Computed values

Crystal  Space group  Method  Lowest optical phonon at the zone centre (negative if imaginary) [cm⁻¹]  Mean linear thermal expansion coefficient at 300 K [10⁻⁶/K]  Mean Grüneisen parameter at 300 K  Heat capacity at constant pressure at 300 K [J/(mol K)]  Entropy at 298.15 K [J/(mol K)]
HgCd$_3$Se$_2$Te$_2$  Cmm2, no. 35  DFT-r2SCAN  17.32  4.185  0.451  194.64  380.72